BaSr2Ga in No. 99 by PET-OMAD-S (machine-learned potential) => lowest optical phonon at the zone centre (negative if imaginary) 50.15 cm⁻¹
Sn2Pb2CGe3 in Pmm2 by HISS => lowest optical phonon at the zone centre (negative if imaginary) 39.13 cm⁻¹
CaCuF4 in No. 14 by PBEsol => lowest optical phonon at the zone centre (negative if imaginary) 47.46 cm⁻¹
In7N2P4As in R3m by PBEsol => lowest optical phonon at the zone centre (negative if imaginary) 27.52 cm⁻¹